Calculated properties

compound, space group, method, result
Sr2GaSi, Amm2, HSEsol, cell volume V (Z = 2) 229.6 Å³
MgZnSc4N4F4, F-43m, SevenNet-0 (machine-learned potential), unit cell volume 755.4 Å³; number of atoms in the cell 56